Computed values

crystal, symmetry, theory, "signed spin polarisation of the current (majority +, minority −) [%]", lowest plasma frequency ω_p along any direction [eV], highest Drude plasma frequency along any direction [eV], ρ × λ [10⁻¹⁶ Ω m²], "resistivity × electron MFP, best axis [10⁻¹⁶ Ω m²]", ρ × λ (worst-case axis) [10⁻¹⁶ Ω m²]
TaVCS2, Pnma, DFT (r2SCAN), 0.00, 0.43, 2.68, 45.6, 23.5, 876.1
WGe₂ (tungsten digermanide), No. 139, DFT (r2SCAN), 0.00, 2.64, 3.39, 35.9, 28.4, 41.3